Simulation summary

According to r2SCAN, BaCaPt2Sn4 (Amm2, no. 38) has a modulus of rigidity (G) of 24.1 GPa, a Young's modulus of elasticity of 63.7 GPa, a Poisson's ratio of 0.32, a mass per unit volume of 8.48 g cm⁻³, an incompressibility K of 55.3 GPa and an elastic anisotropy (universal index) of 1.4. At the PBEsol level, Cd4SnSe5 (I4/mmm, no. 139) shows a density of electronic states g(E) within roughly 0.2 eV on either side of the Fermi level of 0.173 states/eV per atom, an isotropic shear modulus μ (Hill approximation) of 29.39 GPa, a Hill-averaged Young's modulus of 76.96 GPa, an elastic stiffness c11 of 101.8 GPa, an elastic stiffness c12 of 59.15 GPa and an elastic stiffness c13 of 38.77 GPa. According to r2SCAN, PtCu6 (R-3, no. 148) has a compression modulus of 177 GPa. At the r²SCAN+rVV10 level, Cu2SiTe4 (I-42m) shows an occupied Te 5p band center relative to the Fermi level of -2.85 eV. According to PBEsol, LiZn2GaO4 (I-42m, no. 121) has a volume per atom of 11.3 Å³/atom. According to r²SCAN+rVV10, MgAt2 (I-42d) has a calculated electronic band gap of 3.17 eV. At the r2SCAN level, Pd3Pt4In (C2/m, no. 12) shows an interband contribution to ε_2 at 3 eV of 10 and an interband contribution to ε_2 at 5 eV of 4.9. According to HSE06, LiAg2CaBr6 (P-1, no. 2) has a calculated electronic band gap of 0.37 eV.